Simulation summary

At the r2SCAN+rVV10 level, MgBi2 (C2/m) shows a magnetic moment of 0.00 μB/formula unit.
At the r²SCAN level, Pt2CuZn (P4/mmm) shows a total magnetic moment of 0.00 μB per formula unit.
At the r2SCAN+rVV10 level, orthorhombic GaLiS2 (Pna21, #33) shows a magnetic moment of 0.00 μB per formula unit.
According to r²SCAN, orthorhombic Ni5LaSi2 (Immm, #71) has a magnetic moment of 0.00 μB/formula unit.
According to r²SCAN, rhombohedral Sn4PdCo2 (R-3m, #166) has a total magnetic moment of 0.00 μB/formula unit.
At the r²SCAN level, tetragonal MnNd2O4 (I4/mmm, #139) (remark: another spin order may be lower) shows a magnetic moment of 10.82 μB per formula unit.
According to r2SCAN+rVV10, orthorhombic BeCd4Te5 (Imm2, #44) has a net magnetic moment of 0.00 μB per formula unit.
According to HSE06, tetragonal CuNi2Rh4Co (P4mm, #99) (remark: another spin order may be lower) has a total spin moment of 8.25 μB/formula unit.